RhS$_{2}$Te in C2/m, +2.4% (001) biaxial strain, out-of-plane dimension fixed
functional: HSE06 hybrid DFT
lowest optical phonon at the zone centre (negative if imaginary): -41.82 cm⁻¹